Simulation summary

compound	space group	method	remark	result
SrPd2As2	Fmmm	PET-OMat-S (machine-learned potential)	-	volume of the unit cell (20 atoms) 408.0 Å³
sc As	-	PBE	-	unit cell volume 20.43 Å³; number of atoms in the cell 1
orthorhombic MnNi$_{5}$RhTa	Pmmm, No. 47	r2SCAN	-	unit cell volume 97.05 Å³; number of atoms in the cell 8
orthorhombic AlP$_{14}$Sn	Pnma, No. 62	r2SCAN	-	unit cell volume (64 atoms) 1338 Å³; volume per atom 20.90 Å³
monoclinic B$_{6}$NP$_{5}$	Cm, No. 8	PBEsol	-	cell volume 251.8 Å³; number of formula units Z 2; volume per atom 10.49 Å³
Nb3VMo2Al2	C2	PET-OMAD-S (machine-learned potential)	-	unit cell volume 250.9 Å³; number of formula units Z 2
orthorhombic GeO$_{8}$SnTi$_{2}$	Immm, No. 71	PBE	-	cell volume 262.2 Å³; number of atoms in the cell 24; volume per atom 10.93 Å³
monoclinic FeS$_{6}$Ta$_{2}$	Cm, No. 8	PET-OMat-S+D3(BJ) (machine-learned potential)	-	conventional cell volume (18 atoms) 312.3 Å³; volume per atom 17.35 Å³
cubic GaMg$_{4}$NbO$_{8}$	F$\bar{4}$3m, No. 216	r2SCAN	-	cell volume V 595.5 Å³; number of atoms in the cell 56
cubic OZn$_{2}$Zr$_{3}$	P4$_{1}$32, No. 213	MACE-MPA-0 (machine-learned potential)	-	conventional cell volume (Z = 4) 397.6 Å³
monoclinic Al$_{2}$GaS$_{3}$	C2/m, No. 12	r²SCAN+D3(BJ)	-	conventional cell volume (24 atoms) 524.4 Å³; volume per atom 21.85 Å³
TiNiAl5	Cm	EAM (force field)	doubtful: it relaxed to a cell whose proportions differ from the given one's by over 8%	unit-cell volume 226.5 Å³; number of atoms in the cell 14